DFT results

1. HfMn8Nb3 (Cm, no. 8): DFT-r2SCAN incompressibility 103 GPa
2. SrIn2(P2S6)2 (P2): r2SCAN+rVV10 incompressibility 24 GPa
3. B5In2N6P (R3m, no. 160): DFT-PBEsol incompressibility 210 GPa
4. Ag2BaPbSi (I4mm, no. 107): PET-OMat-S (machine-learned potential) incompressibility 49 GPa
5. CInNSi (P3m1, no. 156): DFT-PBEsol incompressibility 173 GPa
6. Li4Fe3GaO8 (P-4m2): r2SCAN+U incompressibility 141 GPa
7. Li2CrSi4O10 (P-1): r2SCAN+U+rVV10 incompressibility 57 GPa
8. NbRu6Ti (P4/mmm, no. 123): PET-OMAD-S (machine-learned potential) incompressibility 264 GPa
9. Au2Nb (I4/mmm, no. 139): WC incompressibility 196 GPa
10. In3P2Sb (Cm, no. 8): DFT-PBEsol incompressibility 56 GPa
11. CuGaInTe4 (P222, no. 16): SevenNet-0 (machine-learned potential) (remark: doubtful: it relaxed to a cell whose proportions differ from the given one's by over 8%) incompressibility 29 GPa
12. Cr3P4Rh (Pm, no. 6): DFT-r2SCAN incompressibility 111 GPa
13. Br3IN4Ti4 (P4mm, no. 99): DFT-r2SCAN incompressibility 28 GPa
14. CdCuInMgSe4 (Pc, no. 7): r2SCAN+rVV10 incompressibility 57 GPa
15. NaBaAgSnS4 (I-4): DFT-PBEsol incompressibility 40 GPa
16. Co3Si7 (Im-3m, no. 229): DFT-r2SCAN incompressibility 185 GPa